Computed values

DFT-r2SCAN gives cubic Mn$_4$C (Pm$\bar{3}$m) a volume of the conventional unit cell of 63.90 Å³ and a number of formula units Z of 1.
DFT-r2SCAN predicts that orthorhombic Rh$_5$MoNb$_4$ (Pmmm) has a conventional cell volume (10 atoms) of 154.0 Å³.
DFT-r2SCAN gives cubic HfAu$_3$NaTe$_4$ (P$\bar{4}$3m) a volume of the conventional unit cell (9 atoms) of 279.9 Å³.
DFT-r2SCAN predicts that cubic Pt$_2$Zr$_4$O (Fd$\bar{3}$m) has a volume of the unit cell of 1967 Å³ and a number of atoms in the cell of 112.
rigid-ion Morse (force field) gives monoclinic Sn$_3$SiO$_8$ (C2/m) a cell volume (24 atoms) of 263.8 Å³ and a volume per atom of 10.99 Å³.
DFT-PBEsol predicts that trigonal WTiTa$_2$C$_2$ (P3m1) has a unit cell volume of 78.09 Å³, a number of atoms in the cell of 6 and a volume per atom of 13.01 Å³.
r2SCAN+rVV10 gives cubic Ga$_2$CoRu (Fm$\bar{3}$m) a unit cell volume of 199.3 Å³, a number of atoms in the cell of 16 and a volume per atom of 12.46 Å³.
SevenNet-l3i5 (machine-learned potential) predicts that GdDyV2O8 (I-4m2) has a volume of the unit cell (24 atoms) of 336.1 Å³.
DFT-r2SCAN gives Sc3Y2GaN6 (R3) a volume of the unit cell (hexagonal axes) of 516.0 Å³ and a number of formula units Z of 3.
DFT-r2SCAN predicts that triclinic NbCu$_3$BaO$_5$ (P$\bar{1}$) has a unit-cell volume of 139.2 Å³, a number of atoms in the cell of 10 and a volume per atom of 13.92 Å³.
DFT-r2SCAN gives orthorhombic Na$_2$O (Pnma) a volume of the conventional unit cell (12 atoms) of 154.8 Å³.
r2SCAN+D4 gives monoclinic Cd$_3$Te$_2$O$_6$Cl$_2$ (C2/m) a unit cell volume (26 atoms) of 483.6 Å³.
DFT-PBEsol predicts that TlBr (P63/mmc) has a cell volume V of 140.2 Å³ and a number of atoms in the cell of 4.
DFT-r2SCAN gives rhombohedral OsCrNa$_2$O$_6$ (R$\bar{3}$) a unit-cell volume (hexagonal axes, Z = 3) of 317.1 Å³.
r2SCAN+rVV10 predicts that trigonal Mg$_2$BaSb$_2$ (P$\bar{3}$m1) has a cell volume V (5 atoms) of 160.7 Å³.
r2SCAN+D3(BJ) predicts that triclinic AuHSe (P$\bar{1}$) has a unit-cell volume (6 atoms) of 117.4 Å³ and a volume per atom of 19.56 Å³.